DFT results

La2Rh3AuSn4 in P-4m2 was studied in r²SCAN, where its V$_{zz}$ at the La nucleus equals 4.39 ×10²¹ V/m², its asymmetry parameter of the electric field gradient at La equals 0.45, its magnitude of C$_Q$(La) equals 21.8 MHz and its maximum lanthanum nuclear quadrupole resonance (NQR) frequency equals 4.58 MHz.
Within r2SCAN+SOC, CaCu2GaAl in I-4m2 is found to have a V/N of 17.5 Å3/atom.
CaRh2Ga2B in P4/mmm was studied in r²SCAN, where its V$_{zz}$ at the Ga nucleus equals -4.11 ×10²¹ V/m², its asymmetry parameter of the electric field gradient at Ga equals 0.00, its magnitude of C$_Q$(Ga) equals 17.0 MHz, its maximum gallium nuclear quadrupole resonance (NQR) frequency equals 8.49 MHz, its V$_{zz}$ at the B nucleus equals 1.82 ×10²¹ V/m² and its asymmetry parameter of the electric field gradient at B equals 0.00.
Within r2SCAN+rVV10, RuAl (110)/IrSi (011) (remark: this method failed its lab check) is found to have an ideal work of separation of 4.17 J/m^2, an effective work of adhesion min(W$_{sep}$, 2γ_metal) of 4.17 J/m^2 and a wetting angle of 57 deg.